Computed values

r2SCAN gives B2 Co1 Mn3 (Fmm2) (on the lattice of PdMn3B2) (remark: without LO-TO splitting) a top zone-centre optical mode of 497 1/cm. r2SCAN+rVV10 with HSE06 band edges predicts that the Bi4Si3O12(110)/TiS2(0001) interface has a valence band discontinuity ΔEv (positive if higher in Bi4Si3O12) of -2.05 eV. r2SCAN predicts that Cr1 Ni3 Pt12 (P4/mmm) has a total magnetic moment per atom of 0.00 μB per atom. r2SCAN predicts that Al1 Rh1 U1 (P-62m) has an unscreened plasma energy of the conduction electrons of 1.32 eV, an energy of the lowest plasmon mode of 15.10 eV, an opaque-surface solar absorptance α_sol of 43 %, a visible light transmission (VLT) through a 10 nm film of 21 % and an avg. Im ε_inter for λ from 800 to 2500 nm of 45. r2SCAN predicts that H3 Pd1 Yb1 (Pm-3m) has an electrical resistivity at 300 K of 8.5 μΩ·cm. r2SCAN+rVV10 gives a (2-1-13) slab of Fe1 Na1 Se2 (R3) (remark: perhaps lowered by a distortion) a surface energy per unit area of 0.43 J/m^2. r2SCAN+rVV10 with HSE06 band edges predicts that the rhombohedral GeTe(11-20)/CdSnP2(101) interface has a valence band discontinuity ΔEv (positive if higher in GeTe) of 1.20 eV and a conduction band discontinuity ΔEc (positive if higher in GeTe) of 0.710 eV. r2SCAN+D3(BJ) predicts that Bi1 I1 Zn1 (Cmcm) (+1.6% uniaxial strain along [001]) (remark: without LO-TO splitting) has a top zone-centre optical mode of 193 1/cm. r2SCAN predicts that P1 Sr1 (C2/m) has a ΔHf of -1.05 eV/atom. PBEsol gives As2 Ga1 In4 P3 (Imm2) a min. optical phonon freq. at Γ (imag. as negative) of 43.55 1/cm, an average lattice thermal conductivity at room temperature of 17.41 W/mK and a mean phonon thermal conductivity κph at room temperature, excluding phonon-isotope scattering of 17.48 W/mK. r2SCAN gives Er5Ir2O12 (C2/m) (remark: 4f moments left out; the magnetic order is undecided) a maximum magnetic moment on an individual atom of 0.65 μB, a μ_0M_s of 0.14 T, a magnitude of the spin polarization at the Fermi level of 100 % and an energetic preference for ferromagnetism over the lowest-lying alternative ordering of 1 meV per magnetic atom. r2SCAN+rVV10 predicts that K2LaBiTe4 (P2/m) has an electron density-of-states effective mass of 0.52 mₑ, an effective density of states in the conduction band at room temperature of 9.4e+18 cm^-3, an energy separation between the two lowest conduction bands of 0.60 eV, a mh* of 0.92 mₑ, a density of states effective mass of holes of 1.2 mₑ and a valence band effective density of states Nv at room temperature of 3.5e+19 cm^-3. r2SCAN predicts that Al5 Ca2 (C2/m) (remark: metallic, and in good metals electrons carry most of the heat) has a ratio of bulk to shear moduli (K/G) of 1.43, a compressional wave velocity of 6.76 km/s, a transverse wave speed cT of 4.06 km/s, an average elastic wave velocity vm of 4.49 km/s, a characteristic Debye temperature Θ of 480 K and a minimum lattice thermal conductivity κ_min of 1.1 W/mK. HISS predicts that Al3 Co1 Ru2 (P4/nmm) has a calculated energy band gap of 0.00 eV. r2SCAN predicts that HfZrSbAs (P-3m1) has a N(EF) including spin-orbit coupling of 0.25 per eV per atom. r2SCAN gives Al1 B6 Mg2 (Pbam) a ΔHf of -0.17 eV/atom. r2SCAN+rVV10 predicts that MgHgSe2 (Pmn21) has a B0 of 51 GPa. r2SCAN+U predicts that CaCu3Mn2Ru2O12 (C2/m) has a ΔHf of -1.56 eV/atom. r2SCAN+rVV10 predicts that Ba2 Ga1 S5 Sc1 (Cmc2_1) (at 300 K) has a 50% thermal conductivity accumulation frequency at 100 nm grain size of 59 1/cm and a 90% thermal conductivity accumulation frequency at 100 nm grain size of 173 1/cm. r2SCAN gives Au1 Nb6 Pd5 (Immm) an interband ε2 at 0.5 eV of 63, an interband ε2 at 0.75 eV of 49, an interband ε2 at 1 eV of 45, an interband ε2 at 1.25 eV of 44, an interband ε2 at 1.5 eV of 38 and an interband ε2 at 2 eV of 20. r2SCAN+rVV10 with HSE06 band edges predicts that monolayer PdS2 stacked on monolayer WSe2 has a conduction band discontinuity ΔEc (positive if higher in PdS2) of -0.461 eV. r2SCAN+rVV10 with HSE06 band edges gives Hg on Cd's site in Hg3CdS4 (I-42m) (in the growth that favours it most) a defect formation enthalpy with the Fermi energy at midgap of 0.06 eV. r2SCAN gives RhCu (Pmmn) a DOS at the Fermi level of 1.03 per eV per atom. r2SCAN predicts that Bi1 Ga2 O8 Ru1 (Cmmm) has an rms vibrational amplitude of Ru in the a direction at 298 K of 0.054 Å, an RMS atomic displacement (Ru, b axis, 298 K) of 0.052 Å, a r.m.s. amplitude of thermal vibration of Ru along the c-axis at T = 298 K of 0.045 Å, an rms vibrational amplitude of O in the a direction at 298 K of 0.078 Å, an RMS atomic displacement (O, b axis, 298 K) of 0.080 Å and a r.m.s. amplitude of thermal vibration of O along the c-axis at T = 298 K of 0.066 Å. r2SCAN predicts that Sr2ZnCoO2Se2 (P3m1) (at 600 K) has a lattice thermal conductivity κL of an individual 100 nm crystallite along the a axis of 2.6 W/mK, a b-axis lattice thermal conductivity of a single 100 nm grain of 2.6 W/mK and a c-axis κph within one 100 nm crystallite of 1.2 W/mK. optB88-vdW gives L10 AuCu (-2.4% uniaxial strain along [001]) a D(E) averaged from about 0.2 eV below to about 0.2 eV above EF of 0.311 states/eV per atom. r2SCAN gives Ga3 Ge1 Pd2 Y3 (P-62m) a ρλ along the worst axis of 31.0 ×10⁻¹⁶ Ω m². WC predicts that HfRuGe (Pnma) has a D(E) averaged from about 0.4 eV below to about 0.4 eV above EF of 0.446 states/eV per atom. r2SCAN+rVV10 gives Hf1 K3 La3 S8 (R-3m) a calculated energy band gap of 2.49 eV. r2SCAN+DMFT at 600 K with a fixed double counting, paramagnetic gives LuMnC2 (P63/mmc) (double counting: fixed, bands: r2scan, kelvin: 600) an Eg (DMFT, paramagnetic) of 0.0 eV, a largest PM-state long-lived site magnetic moment along one axis calculated with DMFT of 1.10 μB and a largest equal-time local moment along one axis in DMFT of 2.19 μB. PBEsol gives Mo1 W5 (C2/m) a min. optical phonon freq. at Γ (imag. as negative) of 127.2 1/cm. r2SCAN predicts that C1 Ca1 Ni3 Rh1 (P6/mmm) has a ρλ along the worst axis of 31.1 ×10⁻¹⁶ Ω m².